Calculated properties

ordered K0.5Li0.5FeI4 (C2/m); r²SCAN+U+rVV10; mean Bader basin volume (K) 24.3 Å³; mean Bader basin volume (Li) 4.2 Å³; mean Bader basin volume (Fe) 14.2 Å³; mean Bader basin volume (I) 51.1 Å³
RhNi6Co2 (C2/m); r2SCAN meta-GGA; mean Bader basin volume (Co) 10.3 Å³; mean Bader basin volume (Ni) 10.7 Å³; mean Bader basin volume (Rh) 14.4 Å³
Pt5Ir (Cmmm); r2SCAN meta-GGA; mean Bader basin volume (Ir) 14.8 Å³; mean Bader basin volume (Pt) 15.2 Å³
ZnCoCm2O6 (R-3); r²SCAN+U; mean Bader basin volume (Zn) 7.8 Å³; mean Bader basin volume (Co) 6.5 Å³; mean Bader basin volume (Cm) 16.2 Å³; mean Bader basin volume (O) 10.9 Å³